compound & symmetry & case & theory & remark & result \\
\hline
MnNi6As & P4/mmm & - & r²SCAN & - & maximum on-site magnetic moment 3.57 μ_B; μ_0M_s 0.91 T; absolute value of the spin polarization at E_F 28 %; energy change from FM to the most stable non-FM ordering 33 meV per magnetic atom \\
Ce4PaO10 & I4/mmm & - & r²SCAN & - & DOS(E_F) 0.60 per eV per atom \\
LaAu2GaAl & P4/nmm & - & r²SCAN & - & formation energy -0.8 eV atom⁻¹ \\
LaCoAl & Pnma & - & r²SCAN & - & Bader partial charge averaged over La sites 1.11 e; Bader partial charge averaged over Co sites -1.72 e; Bader partial charge averaged over Al sites 0.61 e \\
Ti2Ir2BiAs & Pm & N on As's site, site 1a at 0.99 0 0.51 & r2SCAN with HSE06 band edges & further charges may be stable & zero-phonon line for hole capture in charge state -3 0.77 eV; lattice reorganization energy λ (h⁺ capture, initial q = -3) 0.10 eV; mean energy of the phonons coupled to hole capture by a centre of charge -3 26 meV; lower-bound Huang-Rhys factor for capture of a hole by the defect with charge -3 3.7; classical barrier ΔE_b for non-radiative hole capture in the -3 charge state 1.20 eV; emission peak energy for radiative hole capture in charge state -3 0.68 eV \\
Cs2SrHgCl6 & Fm-3m & - & r2SCAN+rVV10 & - & conduction-band density-of-states effective mass 0.48 m_0; electron effective density of states (Nc) at 300 K 8.2e+18 per cm³; energy difference between the first and second conduction bands 2.64 eV; m_h 1.2 m_0; density of states effective mass of holes 8.9 m_0; effective DOS N_v (T = 300 K) 6.7e+20 per cm³ \\
ordered W0.5Mo0.5S2 & Amm2 & S(W) center & DD-RSH-CAM & - & (0/-) charge transition level above the VBM 0.69 eV; (0/-) charge transition level below the CBM 0.88 eV; (-/2-) charge transition level above the VBM 1.38 eV; (-/2-) charge transition level below the CBM 0.20 eV \\
ZnRhF6 & P-31c & - & r²SCAN & - & main component V_zz of the EFG tensor at Zn -1.37 ×10²¹ V/m²; η_Q(Zn) 0.00; magnitude of C_Q(Zn) 4.04 MHz; highest pure quadrupole resonance frequency of zinc 1.21 MHz; main component V_zz of the EFG tensor at Rh 24.0 ×10²¹ V/m²; η_Q(Rh) 0.00 \\
La2AuGa3 & Pmm2 & - & r²SCAN & - & ω_p 3.05 eV; root-mean-square Fermi velocity 3.66 ×10⁵ m/s; product of electrical resistivity ρ and carrier mean free path λ 21.0 ×10⁻¹⁶ Ω m²; smallest principal plasma frequency 2.77 eV; maximum plasma frequency 3.25 eV; ρ_0λ along the best axis 16.6 ×10⁻¹⁶ Ω m² \\
Sn2GeSe3 & P3m1 & -1.6% biaxial strain in the (11-20) plane & LDA+SOC & - & theoretical band-gap energy 0.0 eV \\
melilite-type Er2Be2SiO7 & - & - & r2SCANh & - & cell volume per atom 10 Å³ per atom \\
CdSiAsP & I212121 & Nb(Si) center & r2SCAN with HSE06 band edges & - & zero-phonon transition energy for electron capture by the q = +1 defect 1.13 eV; relaxation energy E_rel (electron capture, initial charge +1) 0.09 eV; vertical emission energy for radiative electron capture by the +1 state 1.03 eV; PL FWHM (300 K, electron capture, initial charge +1) 0.16 eV \\
barium pyrovanadate (Ba2V2O7) & C2/m & holes in the valence band & HSE06 with spin–orbit coupling & - & S (600 K, doping 1e+18 cm⁻³) 779 uV/K; S (600 K, doping 1e+19 cm⁻³) 581 uV/K; S (600 K, doping 1e+20 cm⁻³) 383 uV/K; S (600 K, doping 1e+21 cm⁻³) 193 uV/K \\
C20H18F4N2NiO6 & P-1 & - & r2SCAN+rVV10 & - & cell volume per atom 10 Å³ per atom \\
Al(111) on BeO(10−10) (wurtzite structure) & - & - & r2SCAN+rVV10 & this method failed a lab check: a work of adhesion's change between two substrates & interfacial work of separation 0.41 J m⁻²; work of adhesion W_ad (at most 2γ_metal) 0.41 J m⁻²; wetting angle θ 127 ° \\
Hg5ZnS2Te4 & P3m1 & - & GGA-PBEsol & - & modulus of rigidity (Hill average) 14.85 GPa; Hill-averaged Young's modulus 40.30 GPa; C11 70.01 GPa; C12 34.91 GPa; C13 32.82 GPa; C33 81.49 GPa \\
sodium octafluoroprotactinate(V) (Na3PaF8) & I4/mmm & - & r²SCAN & - & conduction-band density-of-states effective mass 50 m_0; electron effective density of states (Nc) at 300 K 8.8e+21 per cm³; energy difference between the first and second conduction bands 0.00 eV; m_h 3.9 m_0; density of states effective mass of holes 5.1 m_0; effective DOS N_v (T = 300 K) 2.9e+20 per cm³ \\
Tb3Si2S8I & C2/c & (0 0 1) surface, Si-terminated, with S beneath, from the bulk band edges & r²SCAN & 4f levels left out & surface ionization potential 6.8 eV \\
CdIn2SnO6 & R-3 & - & PET-OMAD-S (machine-learned potential) & without LO-TO splitting & maximum zone-center phonon frequency (no LO-TO splitting) 633 1/cm \\
W2TiSi2C5 & P3m1 & - & HSE & doubtful: the average over energy may be far from the value at the Fermi level itself, and can even change the other way & mean density of states in a window of roughly ±0.2 eV centred on E_F 0.350 states/eV per atom \\
CoPtSb6 & C2/m & - & r2SCAN+rVV10 & - & modulus of the Co atomic spin moment with SO coupling 0.65 μ_B; total spin mag. moment incl. SO coupling 0.74 μB per formula unit \\
SrRhCuSi2 & I-4m2 & - & r²SCAN & - & rhodium 4d occupation number per atom 8.5; DOS-weighted average of E − E_F over occupied Rh 4d states -2.97 eV; copper 3d occupation number per atom 9.7; DOS-weighted average of E − E_F over occupied Cu 3d states -3.67 eV; silicon 3p occupation number per atom 3.2; DOS-weighted average of E − E_F over occupied Si 3p states -3.19 eV \\
ordered Mg0.5Cd0.5O & R3m & - & r²SCAN & doubtful: two programs disagree under PBEsol & lattice thermal conductivity κ_L along c at 300 K 15.27 W/(m·K) \\
zincblende magnesium telluride & - & V(Te) center, at the defect's most favorable μ limit & r2SCAN+rVV10 with HSE06 band edges & further charges may be stable & ΔH_f (E_F = E_VBM + E_g/2) 2.00 eV \\
La3AlS6 & Cmc21 & 300 K & r2SCAN+rVV10 & - & phonon thermal conductivity in the a direction inside one 100 nm grain 1.8 W/(m·K); intragrain lattice thermal conductivity along b for a grain size of 100 nm 1.6 W/(m·K); grain-interior phonon thermal conductivity parallel to c at 100 nm grain size 2.1 W/(m·K) \\
R-3m Bi(01-12) on C2/c BiVO4(11-1) & - & - & r2SCAN+rVV10 with HSE06 band edges & this method failed a lab check: a barrier's change between two metals on one substrate & hole barrier height 2.52 eV \\
Sr4BiPO & I4mm & 300 K & r2SCAN+rVV10 & - & 50% quantile of the κ_L-weighted phonon frequency distribution 37 1/cm; 90% quantile of the κ_L-weighted phonon frequency distribution 220 1/cm \\
Fr2CuI5 & Fmmm & - & r2SCAN+rVV10 & - & hull distance 54 meV atom⁻¹; ρ 5.12 g/cc; E_form (SOC) -0.891 eV atom⁻¹ \\
amorphous Si50Ba25P25 oxide & - & - & r2SCAN+rVV10 & a learned potential made the glass & harmonic heat capacity at 500 K 0.671 J/(g K); harmonic heat capacity at 600 K 0.710 J/(g K) \\
C4H12CuN8 & P-1 & - & r2SCAN+rVV10 & - & hull distance 261 meV atom⁻¹; atomization energy per atom 4.05 eV atom⁻¹; ρ 1.81 g/cc \\
AgC2N3 & Pnma & -3% uniaxial strain along [001] & HSE & - & theoretical lowest direct band-gap energy E_dir 5.214 eV \\
Tl2CdMnF6 & Fm-3m & - & r2SCAN+U & - & average spin moment per Mn atom including induced moments 5 μ_B \\